Computed values

ordered AlSb0.125As0.875 (space group F-43m, no. 216), Sb-on-As antisite, Wyckoff site 4b, x = 0.5, y = 0.5, z = 0.5, growth conditions minimizing the defect formation energy
functional: r2SCAN with HSE06 band edges
defect formation enthalpy with the Fermi energy at midgap: 0.16 eV

Co3K2Se4 (space group Fmmm, no. 69)
functional: DFT-r2SCAN
volume per atom: 23.1 Å³/atom

Na4H4TeSSe2 (space group Cm, no. 8)
functional: DFT-r2SCAN
total (electronic + ionic) dielectric constant: 8.5

BAs (space group F-43m, no. 216), F diffusing interstitially, zinc-blende, singly negative
functional: DFT-HSE06
migration energy (Em) for three-dimensional transport: 0.89 eV

Bi4Ge3O12 (space group I-43d, no. 220)
functional: DFT-PBEsol
calculated largest energy gap near the Fermi level: 3.557 eV
calculated HOMO-LUMO gap: 3.557 eV
measured: band gap 4.1 eV (eulytite, 298 K, approximate value)

Ag2HgSnSe3S (space group P1)
functional: r2SCAN+rVV10
total magnetic moment per atom: 0.00 Bohr magnetons per atom

InSiTe (space group R-3m, no. 166), evaluated at temperature T = 300 K
functional: r2SCAN+rVV10
median mean free path of heat-carrying phonons: 91 nm
median group velocity of heat-carrying phonons: 1.8 km/s
median lifetime of heat-carrying phonons: 69 ps

Y10Sn3Te3 (space group P-62m)
functional: DFT-r2SCAN
K0: 64 GPa

MoMnF6 (space group R-3, no. 148)
functional: r2SCAN+U shifted to the HSE06 gap
calculated onset–gap separation (E_onset − E_gap): 0.12 eV
photon energy hν at the 10 per micron onset of direct absorption: 4.52 eV
α_dir(589 nm): 0.00 per μm
ideal solar cell efficiency for a 0.5 μm thick absorber with direct absorption only: 2.8 %

cubic In2O3, Zn at the In position next to Mg at the In position
functional: DFT-r2SCAN
metastable transition level ε(0/-1) measured from the VBM: 0.90 eV
metastable transition level ε(-1/-2) measured from the VBM: 0.95 eV

AlGa7As7Sb (space group R3m, no. 160), neutral Ga-on-As antisite (site 5 of 7), supercell of 48 atoms
functional: DFT-r2SCAN
remark: doubtful: the moment doesn't fit the electron count, so bands are partly filled on this k-mesh
cell spin magnetic moment: 0.750 μ_B
largest on-site spin moment: 0.090 μ_B

(100)-oriented SnZnRhRu surface (space group F-43m, no. 216), outermost layer a half-occupied layer of RuRh, subsurface ZnSn
functional: DFT-r2SCAN
surface energy: 2.25 J/m2

C8H8ClN3S (space group P-1, no. 2)
functional: r2SCAN+rVV10
magnitude of the Cl quadrupole coupling constant: 68.0 MHz
highest Cl NQR frequency: 34.1 MHz

wolframite NbInO4, Mg at the In position
functional: r2SCAN with HSE06 band edges
full width at half maximum of the emission band at room temperature for electron capture at charge 0: 0.70 eV

Rh3Nd3Si (space group Cmcm, no. 63)
functional: DFT-r2SCAN
remark: 4f moments left out
total magnetic moment per atom: 0.00 Bohr magnetons per atom

VAlO4 (space group P-1, no. 2), vanadium-on-Al antisite, Wyck. 2i, x/a = 0.25, y/b = 0.8, z/c = 0.09
functional: DFT-HSE06
transition level ε(+2/+1) measured from the VBM: 0.95 eV
transition level ε(+2/+1) measured down from the CBM: 3.76 eV
transition level ε(+1/0) measured from the VBM: 2.28 eV
transition level ε(+1/0) measured down from the CBM: 2.43 eV
transition level ε(0/-1) measured from the VBM: 3.89 eV
transition level ε(0/-1) measured down from the CBM: 0.83 eV

NbSmSr2O6 (space group P2_1/c, no. 14)
functional: DFT-r2SCAN
one-dimensional rms displacement of Sr atoms at 298 K: 0.090 angstrom
one-dimensional rms displacement of Sm atoms at 298 K: 0.068 angstrom
one-dimensional rms displacement of Nb atoms at 298 K: 0.060 angstrom
one-dimensional rms displacement of O atoms at 298 K: 0.095 angstrom

thortveitite-type Sc2Ge2O7 (space group C2/m)
functional: DFT-r2SCAN
46 component of the elastic stiffness tensor in Voigt notation: 14.0 GPa

(010)-oriented BaPF7 surface (space group P-1, no. 2), outermost layer a half-occupied layer of F, subsurface F, from the bulk band edges
functional: DFT-r2SCAN
VBM depth below vacuum: 8.84 eV

SnLa6O12 (space group P-1, no. 2)
functional: DFT-r2SCAN
mean atoms-in-molecules (AIM) basin volume for La: 18.9 Å3
mean atoms-in-molecules (AIM) basin volume for Sn: 10.7 Å3
mean atoms-in-molecules (AIM) basin volume for O: 15.5 Å3

PaRu3B (space group Pm-3m), (210) surface
functional: DFT-r2SCAN
electron work function: 3.62 eV

CuIr2Ti3 (space group Cmmm, no. 65)
functional: DFT-r2SCAN
distance between the nearest titanium and copper atoms: 2.62 angstrom
distance between the nearest titanium and iridium atoms: 2.67 angstrom

Zn6MgO7 (space group Imm2, no. 44), neutral Zn vacancy (site 2 of 3), supercell of 28 atoms
functional: PBE0
remark: doubtful: the moment doesn't fit the electron count, so bands are partly filled on this k-mesh
calculated largest energy gap near the Fermi level: 1.404 eV
calculated HOMO-LUMO gap: 0.000 eV
cell spin magnetic moment: 1.5 μ_B
largest on-site spin moment: 0.406 μ_B

(100)-oriented Li2RbF3 surface (space group Immm, no. 71), t_film = 7.7 Å
functional: DFT-r2SCAN
surface energy: 0.48 J/m2

AlTlCs2As2 (space group Ibam, no. 72)
functional: r2SCAN+rVV10
distance between the nearest aluminum and arsenic atoms: 2.54 angstrom
distance between the nearest thallium and arsenic atoms: 3.25 angstrom
distance between the nearest cesium and arsenic atoms: 3.61 angstrom

OsAlPbO6 (space group P312, no. 149)
functional: DFT-HSE06
calculated direct band gap: 0.89 eV

Pa2GdO6 (space group Immm, no. 71)
functional: DFT-r2SCAN
Fermi-level density of states: 0.36 per eV per atom

Al3BN4 (space group P-6m2, no. 187)
functional: RPA@r2SCAN
formation energy: -0.92 eV/atom

Ga4CdSb4Se (space group R3m, no. 160), Mn at the Ga position, site at 0 0 0.4, multiplicity 3, Wyckoff letter a
functional: r2SCAN+rVV10 with HSE06 band edges
remark: further charges may be stable
N_unpaired (q = -1): 5

monolayer GeSe on TiTe2
functional: r2SCAN+rVV10
rigid work of separation: 0.331 J/m2
vertical distance between the monolayer and the surface: 3.413 angstrom
work function Φ of the contact: 5.008 eV
change in vacuum level upon adsorption of the 2D material: -0.091 eV

C6H6N9Na3O3 (space group P-62c, no. 190)
functional: r2SCAN+rVV10
calculated band gap Eg: 4.21 eV

K2(SH)I (space group P21/m)
functional: r2SCAN+rVV10
formation energy: -1.22 eV/atom